Calculated properties

Calculations on Mg2CdS3 [Fdd2] with r²SCAN yield a Pugh's ratio B/G of 3.03, a P-wave velocity VP of 5.33 km/s, a shear sound velocity of 2.55 km/s, a vm of 2.87 km/s, a ΘD of 298 K and a minimal lattice thermal conductivity (k_min) of 0.71 W m-1 K-1.
With r²SCAN, we obtain for ZnNi3La3 [Cmcm] (remark: metallic, and in good metals electrons carry most of the heat) a Pugh's ratio B/G of 9.56, a P-wave velocity VP of 3.28 km/s, a shear sound velocity of 0.99 km/s, a vm of 1.13 km/s, a ΘD of 122 K and a minimal lattice thermal conductivity (k_min) of 0.38 W m-1 K-1.
With r²SCAN, we obtain for PdRhNi2 [P4/mmm] (remark: metallic, and in good metals electrons carry most of the heat) a Pugh's ratio B/G of 2.25, a P-wave velocity VP of 5.62 km/s, a shear sound velocity of 2.97 km/s, a vm of 3.32 km/s, a ΘD of 424 K and a minimal lattice thermal conductivity (k_min) of 1.2 W m-1 K-1.
Calculations on BiLaCa2O6 [P2_1/c] with r²SCAN yield a Pugh's ratio B/G of 2.09, a P-wave velocity VP of 5.70 km/s, a shear sound velocity of 3.08 km/s, a vm of 3.44 km/s, a ΘD of 417 K and a minimal lattice thermal conductivity (k_min) of 1.1 W m-1 K-1.
Calculations on Al2CuSc3 [P4/mmm] with r²SCAN (remark: metallic, and in good metals electrons carry most of the heat) yield a Pugh's ratio B/G of 1.73, a P-wave velocity VP of 6.35 km/s, a shear sound velocity of 3.63 km/s, a vm of 4.03 km/s, a ΘD of 453 K and a minimal lattice thermal conductivity (k_min) of 1.1 W m-1 K-1.
With r²SCAN, we obtain for AgRu2P4O14 [P-1] a Pugh's ratio B/G of 2.19, a P-wave velocity VP of 5.36 km/s, a shear sound velocity of 2.86 km/s, a vm of 3.19 km/s, a ΘD of 412 K and a minimal lattice thermal conductivity (k_min) of 1.2 W m-1 K-1.
Calculations on TiLa2S5 [Pnma] with r²SCAN yield a Pugh's ratio B/G of 2.01, a P-wave velocity VP of 5.53 km/s, a shear sound velocity of 3.02 km/s, a vm of 3.37 km/s, a ΘD of 363 K and a minimal lattice thermal conductivity (k_min) of 0.84 W m-1 K-1.
With r²SCAN, we obtain for Rh2MgSr2 [Immm] (remark: metallic, and in good metals electrons carry most of the heat) a Pugh's ratio B/G of 2.25, a P-wave velocity VP of 4.02 km/s, a shear sound velocity of 2.12 km/s, a vm of 2.37 km/s, a ΘD of 245 K and a minimal lattice thermal conductivity (k_min) of 0.55 W m-1 K-1.
Calculations on SnCa2SrSe4 [P2/m] with r²SCAN+rVV10 yield a Pugh's ratio B/G of 1.65, a P-wave velocity VP of 4.55 km/s, a shear sound velocity of 2.63 km/s, a vm of 2.92 km/s, a ΘD of 288 K and a minimal lattice thermal conductivity (k_min) of 0.60 W m-1 K-1.
Calculations on Y6MgS8 [Fm-3m] with r²SCAN (remark: metallic, and in good metals electrons carry most of the heat) yield a Pugh's ratio B/G of 1.64, a P-wave velocity VP of 6.22 km/s, a shear sound velocity of 3.61 km/s, a vm of 4.01 km/s, a ΘD of 425 K and a minimal lattice thermal conductivity (k_min) of 0.95 W m-1 K-1.
Calculations on Sc2OCl2 [C2/m] with r²SCAN+rVV10 yield a Pugh's ratio B/G of 1.81, a P-wave velocity VP of 4.65 km/s, a shear sound velocity of 2.62 km/s, a vm of 2.92 km/s, a ΘD of 322 K and a minimal lattice thermal conductivity (k_min) of 0.76 W m-1 K-1.
With r²SCAN+rVV10, we obtain for UO2(O2)·4H2O [C2/c] a Pugh's ratio B/G of 2.16, a P-wave velocity VP of 3.40 km/s, a shear sound velocity of 1.82 km/s, a vm of 2.03 km/s, a ΘD of 287 K and a minimal lattice thermal conductivity (k_min) of 0.88 W m-1 K-1.
With r²SCAN, we obtain for ZnHgS2 [I-42d] a Pugh's ratio B/G of 2.87, a P-wave velocity VP of 4.05 km/s, a shear sound velocity of 1.97 km/s, a vm of 2.22 km/s, a ΘD of 234 K and a minimal lattice thermal conductivity (k_min) of 0.56 W m-1 K-1.
With r²SCAN, we obtain for Sc3Mn2Co7 [R-3m] (remark: metallic, and in good metals electrons carry most of the heat) a Pugh's ratio B/G of 3.42, a P-wave velocity VP of 5.36 km/s, a shear sound velocity of 2.46 km/s, a vm of 2.77 km/s, a ΘD of 344 K and a minimal lattice thermal conductivity (k_min) of 0.99 W m-1 K-1.
Calculations on La6MgIn5 [Cmmm] with r²SCAN (remark: metallic, and in good metals electrons carry most of the heat) yield a Pugh's ratio B/G of 2.04, a P-wave velocity VP of 3.55 km/s, a shear sound velocity of 1.93 km/s, a vm of 2.15 km/s, a ΘD of 204 K and a minimal lattice thermal conductivity (k_min) of 0.42 W m-1 K-1.
Calculations on Ag2SiS3 [Cc] with r²SCAN yield a Pugh's ratio B/G of 4.16, a P-wave velocity VP of 4.14 km/s, a shear sound velocity of 1.77 km/s, a vm of 2.00 km/s, a ΘD of 215 K and a minimal lattice thermal conductivity (k_min) of 0.56 W m-1 K-1.
Calculations on SnFe2CrC [C2/m] with r²SCAN (remark: metallic, and in good metals electrons carry most of the heat) yield a Pugh's ratio B/G of 1.64, a P-wave velocity VP of 5.49 km/s, a shear sound velocity of 3.18 km/s, a vm of 3.53 km/s, a ΘD of 450 K and a minimal lattice thermal conductivity (k_min) of 1.2 W m-1 K-1.
Calculations on RhLa2B10 [Pbam] with r²SCAN (remark: metallic, and in good metals electrons carry most of the heat) yield a Pugh's ratio B/G of 1.28, a P-wave velocity VP of 8.20 km/s, a shear sound velocity of 5.07 km/s, a vm of 5.59 km/s, a ΘD of 752 K and a minimal lattice thermal conductivity (k_min) of 2.1 W m-1 K-1.
Calculations on orthorhombic Ti2La2O7 [Cmc2_1] with r²SCAN yield a Pugh's ratio B/G of 1.99, a P-wave velocity VP of 6.39 km/s, a shear sound velocity of 3.51 km/s, a vm of 3.91 km/s, a ΘD of 499 K and a minimal lattice thermal conductivity (k_min) of 1.4 W m-1 K-1.
Calculations on BaCuZn4 [C2/m] with r²SCAN (remark: metallic, and in good metals electrons carry most of the heat) yield a Pugh's ratio B/G of 3.11, a P-wave velocity VP of 3.09 km/s, a shear sound velocity of 1.47 km/s, a vm of 1.65 km/s, a ΘD of 180 K and a minimal lattice thermal conductivity (k_min) of 0.45 W m-1 K-1.
Calculations on Rb2VO8P2 [P2_12_12_1] with r²SCAN+U yield a Pugh's ratio B/G of 1.80, a P-wave velocity VP of 4.24 km/s, a shear sound velocity of 2.40 km/s, a vm of 2.67 km/s, a ΘD of 314 K and a minimal lattice thermal conductivity (k_min) of 0.79 W m-1 K-1.
Calculations on VPd11 [Cmmm] with r²SCAN (remark: metallic, and in good metals electrons carry most of the heat) yield a Pugh's ratio B/G of 3.07, a P-wave velocity VP of 4.77 km/s, a shear sound velocity of 2.27 km/s, a vm of 2.56 km/s, a ΘD of 311 K and a minimal lattice thermal conductivity (k_min) of 0.86 W m-1 K-1.
With r²SCAN, we obtain for K2C3O3N3H [Cmcm] a Pugh's ratio B/G of 2.29, a P-wave velocity VP of 4.86 km/s, a shear sound velocity of 2.56 km/s, a vm of 2.86 km/s, a ΘD of 368 K and a minimal lattice thermal conductivity (k_min) of 1.0 W m-1 K-1.
Calculations on GaPd6La2 [R-3m] with r²SCAN (remark: metallic, and in good metals electrons carry most of the heat) yield a Pugh's ratio B/G of 3.33, a P-wave velocity VP of 4.15 km/s, a shear sound velocity of 1.92 km/s, a vm of 2.17 km/s, a ΘD of 241 K and a minimal lattice thermal conductivity (k_min) of 0.62 W m-1 K-1.